{"formula": "Ba2Pd7", "sg": "R-3m", "xc": "DFT-r2SCAN", "absorptive part of the interband relative permittivity at 0.5 eV": 42, "absorptive part of the interband relative permittivity at 0.75 eV": 32, "absorptive part of the interband relative permittivity at 1 eV": 31, "absorptive part of the interband relative permittivity at 1.25 eV": 25, "absorptive part of the interband relative permittivity at 1.5 eV": 25, "absorptive part of the interband relative permittivity at 2 eV": 18}
{"formula": "MoFeIr2", "sg": "I4/mmm", "xc": "DFT-r2SCAN", "absorptive part of the interband relative permittivity at 0.5 eV": 42, "absorptive part of the interband relative permittivity at 0.75 eV": 33, "absorptive part of the interband relative permittivity at 1 eV": 36, "absorptive part of the interband relative permittivity at 1.25 eV": 38, "absorptive part of the interband relative permittivity at 1.5 eV": 33, "absorptive part of the interband relative permittivity at 2 eV": 36}
{"formula": "Cs2AgSnCl6", "sg": "I4/mmm", "xc": "r²SCAN+rVV10", "absorptive part of the interband relative permittivity at 3 eV": 1.4, "absorptive part of the interband relative permittivity at 5 eV": 2.6}
{"formula": "AcRuAsH", "sg": "P4/nmm", "xc": "DFT-r2SCAN", "absorptive part of the interband relative permittivity at 0.5 eV": 27, "absorptive part of the interband relative permittivity at 0.75 eV": 4.2, "absorptive part of the interband relative permittivity at 1 eV": 6.2, "absorptive part of the interband relative permittivity at 1.25 eV": 9.5, "absorptive part of the interband relative permittivity at 1.5 eV": 8.6, "absorptive part of the interband relative permittivity at 2 eV": 14}
{"formula": "MgCoNiSn", "sg": "F-43m", "xc": "DFT-r2SCAN", "absorptive part of the interband relative permittivity at 3 eV": 11, "absorptive part of the interband relative permittivity at 5 eV": 8.6}
{"formula": "Y2Pt4CuAl3", "sg": "P-4m2", "xc": "DFT-r2SCAN", "absorptive part of the interband relative permittivity at 3 eV": 8.9, "absorptive part of the interband relative permittivity at 5 eV": 6.8}
{"formula": "ScNi2Si", "sg": "P63/mmc", "xc": "DFT-r2SCAN", "absorptive part of the interband relative permittivity at 0.5 eV": 22, "absorptive part of the interband relative permittivity at 0.75 eV": 36, "absorptive part of the interband relative permittivity at 1 eV": 39, "absorptive part of the interband relative permittivity at 1.25 eV": 20, "absorptive part of the interband relative permittivity at 1.5 eV": 14, "absorptive part of the interband relative permittivity at 2 eV": 11}
{"formula": "Ca3GaAlGe2", "sg": "Imm2", "xc": "DFT-r2SCAN", "absorptive part of the interband relative permittivity at 3 eV": 15, "absorptive part of the interband relative permittivity at 5 eV": 6.4}
{"formula": "CaPtCd2", "sg": "Pnma", "xc": "DFT-r2SCAN", "absorptive part of the interband relative permittivity at 0.5 eV": 99, "absorptive part of the interband relative permittivity at 0.75 eV": 43, "absorptive part of the interband relative permittivity at 1 eV": 39, "absorptive part of the interband relative permittivity at 1.25 eV": 24, "absorptive part of the interband relative permittivity at 1.5 eV": 18, "absorptive part of the interband relative permittivity at 2 eV": 13}
{"formula": "La4YMg", "sg": "P4/mmm", "xc": "DFT-r2SCAN", "absorptive part of the interband relative permittivity at 0.5 eV": 64, "absorptive part of the interband relative permittivity at 0.75 eV": 47, "absorptive part of the interband relative permittivity at 1 eV": 49, "absorptive part of the interband relative permittivity at 1.25 eV": 39, "absorptive part of the interband relative permittivity at 1.5 eV": 31, "absorptive part of the interband relative permittivity at 2 eV": 20}
{"formula": "SrMgNiZn2", "sg": "Imm2", "xc": "DFT-r2SCAN", "absorptive part of the interband relative permittivity at 3 eV": 6.6, "absorptive part of the interband relative permittivity at 5 eV": 3.2}
{"formula": "Nb2Rh5Pt5", "sg": "C2/m", "xc": "DFT-r2SCAN", "absorptive part of the interband relative permittivity at 3 eV": 26, "absorptive part of the interband relative permittivity at 5 eV": 6.8}
{"formula": "Hf4TlInC2", "sg": "P-6m2", "xc": "DFT-r2SCAN", "absorptive part of the interband relative permittivity at 3 eV": 12, "absorptive part of the interband relative permittivity at 5 eV": 9.0}
{"formula": "SmRhBi", "sg": "Pnma", "xc": "DFT-r2SCAN", "absorptive part of the interband relative permittivity at 3 eV": 14, "absorptive part of the interband relative permittivity at 5 eV": 8.7}
{"formula": "Zn3Ga4Al2", "sg": "P3m1", "xc": "DFT-r2SCAN", "absorptive part of the interband relative permittivity at 3 eV": 3.7, "absorptive part of the interband relative permittivity at 5 eV": 0.92}
{"formula": "YFe4B2", "sg": "Cmmm", "xc": "DFT-r2SCAN", "absorptive part of the interband relative permittivity at 3 eV": 15, "absorptive part of the interband relative permittivity at 5 eV": 6.7}